Calculated properties

crystal & space group & theory & result \\
\hline
AlTi2AsO8 & C222 & HSE & unit cell volume 255.1 Å³; number of formula units Z 2 \\
Ba2Al2Se5 & C2/c & r²SCAN+rVV10 & unit cell volume 1080 Å³; number of formula units Z 4; volume per atom 29.99 Å³ \\
TaNiP$_2$ & P6$_3$/mmc & SevenNet-l3i5 (machine-learned potential) & unit cell volume (Z = 2) 113.0 Å³ \\
Sb$_2$SI & R$\bar{3}$m & rev-vdW-DF2 & cell volume V (hexagonal axes, 24 atoms) 746.2 Å³; volume per atom 31.09 Å³ \\
CaMgAg5 & I-4m2 & HSE & cell volume V 285.3 Å³; number of formula units Z 2 \\
low cristobalite (SiO$_2$) & - & GGA-PBE & cell volume (Z = 4) 183.6 Å³ \\
VHfSi & P4/nmm & r²SCAN & cell volume V 94.92 Å³; number of formula units Z 2 \\
Yb-123 (Cu$_3$YbBa$_2$O$_7$) & - & r²SCAN & cell volume V 170.3 Å³; number of atoms in the cell 13; volume per atom 13.10 Å³ \\